First-principles data

Compound & Space group & Method & Remark & Result \\
\hline
Sr2NdBiO6 & P21/c & r2SCAN & - & stiffness coefficient c46 6.3 GPa \\
C12H12F12 & P-1 & r2SCAN+rVV10 & - & stiffness coefficient c44 8.3 GPa; stiffness coefficient c55 6.2 GPa; stiffness coefficient c66 10.1 GPa; stiffness coefficient c14 -0.1 GPa; stiffness coefficient c15 -0.9 GPa; stiffness coefficient c16 0.0 GPa \\
Rb5AuAs2 & P63/mmc & r2SCAN+rVV10 & elastically unstable & stiffness coefficient c11 31.2 GPa; stiffness coefficient c12 15.3 GPa; stiffness coefficient c13 6.4 GPa; stiffness coefficient c33 45.0 GPa; stiffness coefficient c44 -1.0 GPa \\
Ba2InSe4 & P21/m & r2SCAN+rVV10 & - & stiffness coefficient c44 18.4 GPa; stiffness coefficient c55 21.8 GPa; stiffness coefficient c66 16.2 GPa; stiffness coefficient c15 -9.7 GPa; stiffness coefficient c25 -0.2 GPa; stiffness coefficient c35 4.5 GPa \\